DFT results

| crystal | space group | system | functional | binding energy with respect to E_F [eV] |
|---|---|---|---|---|
| anti-CdI2-type dititanium oxide | - | O(1s) photoemission peak | hybrid DFT (HSE06) | 531.53 |
| orthorhombic RuAl₆ | Cmcm, orthorhombic | Al(2p3/2) photoemission peak | hybrid DFT (HSE06) | 73.09 |